We ran r2SCAN+SOC on V2MnAl in Immm and found that its orbital moments (spins along b, V) is -0.025 μB and its orbital moments (spins along a, V) is -0.019 μB.